With DFT (r2SCAN), we obtain for Sb5(PO4)6 (P1) a mean Bader basin volume (Sb) of 15.8 Å³, a mean Bader basin volume (P) of 2.8 Å³ and a mean Bader basin volume (O) of 15.9 Å³.

With DFT (r2SCAN), we obtain for intermetallic CaSc4Pt5 (#123) a mean Bader basin volume (Ca) of 13.2 Å³, a mean Bader basin volume (Sc) of 10.0 Å³ and a mean Bader basin volume (Pt) of 26.2 Å³.

With DFT (r2SCAN), we obtain for the iron silicide Fe13Si2 (#2) a mean Bader basin volume (Fe) of 11.2 Å³ and a mean Bader basin volume (Si) of 13.6 Å³.

Calculations on intermetallic Y3Pt2 (#148) with DFT (r2SCAN) yield a mean Bader basin volume (Y) of 17.5 Å³ and a mean Bader basin volume (Pt) of 34.6 Å³.

With DFT (r2SCAN), we obtain for intermetallic Zr4Pt2In5 (#10) a mean Bader basin volume (Zr) of 15.8 Å³, a mean Bader basin volume (Pt) of 23.2 Å³ and a mean Bader basin volume (In) of 25.2 Å³.

With DFT (r2SCAN), we obtain for the calcium gadolinium copper sulfide CaGdCuS3 (#63) a mean Bader basin volume (Ca) of 13.9 Å³, a mean Bader basin volume (Gd) of 16.1 Å³, a mean Bader basin volume (Cu) of 13.2 Å³ and a mean Bader basin volume (S) of 27.6 Å³.

With r²SCAN+U, we obtain for the cesium cobalt rhodium fluoride Cs2Co3RhF12 (#12) a mean Bader basin volume (Cs) of 37.7 Å³, a mean Bader basin volume (Co) of 8.3 Å³, a mean Bader basin volume (Rh) of 11.8 Å³ and a mean Bader basin volume (F) of 14.2 Å³.

With r²SCAN+U, we obtain for the thallium magnesium neptunium bromide TlMgNpBr6 (#163) a mean Bader basin volume (Tl) of 34.7 Å³, a mean Bader basin volume (Mg) of 6.1 Å³, a mean Bader basin volume (Np) of 22.4 Å³ and a mean Bader basin volume (Br) of 42.0 Å³.

Calculations on Pt5SiBi (#123) with DFT (r2SCAN) yield a mean Bader basin volume (Pt) of 18.6 Å³, a mean Bader basin volume (Si) of 7.1 Å³ and a mean Bader basin volume (Bi) of 17.1 Å³.

Calculations on Sr2CuZnO2Se2 (#156) with DFT (r2SCAN) yield a mean Bader basin volume (Sr) of 18.3 Å³, a mean Bader basin volume (Cu) of 14.1 Å³, a mean Bader basin volume (Zn) of 13.7 Å³, a mean Bader basin volume (O) of 17.5 Å³ and a mean Bader basin volume (Se) of 31.3 Å³.

With DFT (r2SCAN), we obtain for intermetallic V2W3Cr2 (#166) a mean Bader basin volume (V) of 10.3 Å³, a mean Bader basin volume (W) of 17.8 Å³ and a mean Bader basin volume (Cr) of 11.9 Å³.